| compound | functional | remark | result |
|---|---|---|---|
| amorphous Al2O3-BaO-ZrO2-SiO2 (molar ratio 24.2:31.1:24.8:19.9) | r2SCAN+rVV10 | a learned potential made the glass; this method failed its lab check; its conductivities tend to be low | Allen-Feldman thermal conductivity at 600 K 0.786 W/mK |
| amorphous In2O3-SiO2 (molar ratio 58.7:41.3) | r2SCAN+rVV10 | a learned potential made the glass; this method failed its lab check; its conductivities tend to be low | Allen-Feldman thermal conductivity at 600 K 0.767 W/mK |
| amorphous B53C26H16Si5 at 2.004 g/cm³ | r2SCAN+rVV10 | a learned potential made the glass; this method failed its lab check; its conductivities tend to be low | Allen-Feldman thermal conductivity at 600 K 1.45 W/mK |
| amorphous HfO2-Ga2O3-ZrO2 (molar ratio 77.5:15.6:6.9) | r2SCAN+rVV10 | a learned potential made the glass; this method failed its lab check; its conductivities tend to be low | Allen-Feldman thermal conductivity at 600 K 0.981 W/mK |
| amorphous C51H49 at 2.213 g/cm³ | r2SCAN+rVV10 | a learned potential made the glass; the glass is under strong stress; this method failed its lab check; its conductivities tend to be low | Allen-Feldman thermal conductivity at 100 K 0.395 W/mK; Allen-Feldman thermal conductivity at 150 K 0.671 W/mK; Allen-Feldman thermal conductivity at 200 K 0.913 W/mK; Allen-Feldman thermal conductivity at 250 K 1.12 W/mK; Allen-Feldman thermal conductivity at 400 K 1.57 W/mK; Allen-Feldman thermal conductivity at 500 K 1.77 W/mK |
| amorphous Te63In20Ge17 | r2SCAN+rVV10 | a learned potential made the glass; this method failed its lab check; its conductivities tend to be low | Allen-Feldman thermal conductivity at 600 K 0.139 W/mK |
| amorphous Nb71Bi29 oxide | r2SCAN+rVV10 | a learned potential made the glass; this method failed its lab check; its conductivities tend to be low | Allen-Feldman thermal conductivity at 100 K 0.332 W/mK; Allen-Feldman thermal conductivity at 150 K 0.450 W/mK; Allen-Feldman thermal conductivity at 200 K 0.534 W/mK; Allen-Feldman thermal conductivity at 250 K 0.596 W/mK; Allen-Feldman thermal conductivity at 400 K 0.700 W/mK; Allen-Feldman thermal conductivity at 500 K 0.733 W/mK |
| amorphous SiO0.9N0.73 | r2SCAN+rVV10 | a learned potential made the glass; this method failed its lab check; its conductivities tend to be low | Allen-Feldman thermal conductivity at 100 K 0.428 W/mK; Allen-Feldman thermal conductivity at 150 K 0.659 W/mK; Allen-Feldman thermal conductivity at 200 K 0.833 W/mK; Allen-Feldman thermal conductivity at 250 K 0.966 W/mK; Allen-Feldman thermal conductivity at 400 K 1.21 W/mK; Allen-Feldman thermal conductivity at 500 K 1.30 W/mK |
| amorphous SnO2-SiO2-WO3 (molar ratio 67:25:8) | r2SCAN+rVV10 | a learned potential made the glass; this method failed its lab check; its conductivities tend to be low | Allen-Feldman thermal conductivity at 600 K 0.722 W/mK |
| amorphous Se45Ge26Te22Ag7 | r2SCAN+rVV10 | a learned potential made the glass; this method failed its lab check; its conductivities tend to be low | Allen-Feldman thermal conductivity at 100 K 0.135 W/mK; Allen-Feldman thermal conductivity at 150 K 0.142 W/mK; Allen-Feldman thermal conductivity at 200 K 0.145 W/mK; Allen-Feldman thermal conductivity at 250 K 0.146 W/mK; Allen-Feldman thermal conductivity at 400 K 0.148 W/mK; Allen-Feldman thermal conductivity at 500 K 0.149 W/mK |
| amorphous Hf63La37 oxide | r2SCAN+rVV10 | a learned potential made the glass; this method failed its lab check; its conductivities tend to be low | Allen-Feldman thermal conductivity at 100 K 0.416 W/mK; Allen-Feldman thermal conductivity at 150 K 0.558 W/mK; Allen-Feldman thermal conductivity at 200 K 0.661 W/mK; Allen-Feldman thermal conductivity at 250 K 0.732 W/mK; Allen-Feldman thermal conductivity at 400 K 0.842 W/mK; Allen-Feldman thermal conductivity at 500 K 0.875 W/mK |
| amorphous Ta88Si12 oxide | r2SCAN+rVV10 | a learned potential made the glass; this method failed its lab check; its conductivities tend to be low | Allen-Feldman thermal conductivity at 100 K 0.351 W/mK; Allen-Feldman thermal conductivity at 150 K 0.463 W/mK; Allen-Feldman thermal conductivity at 200 K 0.541 W/mK; Allen-Feldman thermal conductivity at 250 K 0.598 W/mK; Allen-Feldman thermal conductivity at 400 K 0.700 W/mK; Allen-Feldman thermal conductivity at 500 K 0.735 W/mK |
| amorphous Ga2O3-SnO2 (molar ratio 41.8:58.2) | r2SCAN+rVV10 | a learned potential made the glass; this method failed its lab check; its conductivities tend to be low | Allen-Feldman thermal conductivity at 100 K 0.464 W/mK; Allen-Feldman thermal conductivity at 150 K 0.625 W/mK; Allen-Feldman thermal conductivity at 200 K 0.735 W/mK; Allen-Feldman thermal conductivity at 250 K 0.811 W/mK; Allen-Feldman thermal conductivity at 400 K 0.932 W/mK; Allen-Feldman thermal conductivity at 500 K 0.969 W/mK |
| amorphous Ta48Ti26W26 oxide | r2SCAN+rVV10 | a learned potential made the glass; this method failed its lab check; its conductivities tend to be low | Allen-Feldman thermal conductivity at 600 K 0.771 W/mK |
| amorphous ZrO2-SiO2-TeO2 (molar ratio 32:17:51) | r2SCAN+rVV10 | a learned potential made the glass; this method failed its lab check; its conductivities tend to be low | Allen-Feldman thermal conductivity at 600 K 0.684 W/mK |
| amorphous Zr67Ge5Te28 oxide | r2SCAN+rVV10 | a learned potential made the glass; this method failed its lab check; its conductivities tend to be low | Allen-Feldman thermal conductivity at 100 K 0.401 W/mK; Allen-Feldman thermal conductivity at 150 K 0.556 W/mK; Allen-Feldman thermal conductivity at 200 K 0.666 W/mK; Allen-Feldman thermal conductivity at 250 K 0.744 W/mK; Allen-Feldman thermal conductivity at 400 K 0.869 W/mK; Allen-Feldman thermal conductivity at 500 K 0.907 W/mK |
| amorphous Se58Si27Sb8As7 | r2SCAN+rVV10 | a learned potential made the glass; this method failed its lab check; its conductivities tend to be low | Allen-Feldman thermal conductivity at 100 K 0.127 W/mK; Allen-Feldman thermal conductivity at 150 K 0.138 W/mK; Allen-Feldman thermal conductivity at 200 K 0.144 W/mK; Allen-Feldman thermal conductivity at 250 K 0.148 W/mK; Allen-Feldman thermal conductivity at 400 K 0.153 W/mK; Allen-Feldman thermal conductivity at 500 K 0.154 W/mK |
| amorphous In2O3-MgO-GeO2 (molar ratio 49.3:43.3:7.5) | r2SCAN+rVV10 | a learned potential made the glass; this method failed its lab check; its conductivities tend to be low | Allen-Feldman thermal conductivity at 600 K 0.890 W/mK |
| amorphous Ti67Ta28Pb5 oxide | r2SCAN+rVV10 | a learned potential made the glass; this method failed its lab check; its conductivities tend to be low | Allen-Feldman thermal conductivity at 600 K 1.07 W/mK |
| amorphous Ta2O5-Nb2O5-HfO2 (molar ratio 50.9:24.6:24.6) | r2SCAN+rVV10 | a learned potential made the glass; this method failed its lab check; its conductivities tend to be low | Allen-Feldman thermal conductivity at 100 K 0.357 W/mK; Allen-Feldman thermal conductivity at 150 K 0.479 W/mK; Allen-Feldman thermal conductivity at 200 K 0.566 W/mK; Allen-Feldman thermal conductivity at 250 K 0.629 W/mK; Allen-Feldman thermal conductivity at 400 K 0.739 W/mK; Allen-Feldman thermal conductivity at 500 K 0.775 W/mK |
| amorphous N52Si48 at 2.539 g/cm³ | r2SCAN+rVV10 | a learned potential made the glass; this method failed its lab check; its conductivities tend to be low | Allen-Feldman thermal conductivity at 600 K 1.31 W/mK |
| amorphous Nb2O5-La2O3 (molar ratio 68:32) | r2SCAN+rVV10 | a learned potential made the glass; this method failed its lab check; its conductivities tend to be low | Allen-Feldman thermal conductivity at 600 K 0.798 W/mK |
| amorphous Ga20Ge16S50Se14 | r2SCAN+rVV10 | a learned potential made the glass; this method failed its lab check; its conductivities tend to be low | Allen-Feldman thermal conductivity at 600 K 0.228 W/mK |
| amorphous Al45Si25Ge19La11 oxide | r2SCAN+rVV10 | a learned potential made the glass; this method failed its lab check; its conductivities tend to be low | Allen-Feldman thermal conductivity at 600 K 0.990 W/mK |